First-principles data

Within r²SCAN, T2-MgAl2C2 [P-3m1] is found to have a unit cell volume of 56.95 Å³, a number of formula units Z of 1 and a volume per atom of 11.39 Å³. Within r²SCAN, Ti5TaN6 [P63/mmc] is found to have a cell volume (24 atoms) of 232.1 Å³. Ir2Ti2Lu [Fmmm] was studied in PBEsol, where its cell volume V equals 369.4 Å³ and its number of formula units Z equals 4. Within PBE, VZrN2 [P-6m2] is found to have a unit cell volume (Z = 1) of 49.55 Å³. AlIn5N6 [P31m] was studied in MACE-MPA-0+D3(BJ) (machine-learned potential), where its unit cell volume (Z = 1) equals 176.7 Å³ and its volume per atom equals 14.72 Å³. Within PBEsol, BeZn3S4 [P-43m] is found to have a cell volume of 143.0 Å³, a number of atoms in the cell of 8 and a volume per atom of 17.87 Å³. Cr2Cd2O5 [Ima2] was studied in PBE+U, where its unit cell volume (36 atoms) equals 455.8 Å³. Within PBE, CaMn2O3 [Cmmm] is found to have a conventional cell volume of 149.4 Å³ and a number of formula units Z of 2. Within MACE-MPA-0+D3(BJ) (machine-learned potential), GeSiO4 [C222_1] is found to have a unit-cell volume of 344.8 Å³ and a number of formula units Z of 4. Within PBEsol, Pd2PtCoSi5 [P3m1] is found to have a conventional cell volume of 135.7 Å³, a number of atoms in the cell of 9 and a volume per atom of 15.08 Å³. InAuO2 [P6_3/mmc] was studied in r²SCAN, where its volume of the unit cell (8 atoms) equals 118.0 Å³ and its volume per atom equals 14.75 Å³. W5Nb4 [P-3m1] was studied in PBEsol, where its unit cell volume (9 atoms) equals 147.5 Å³.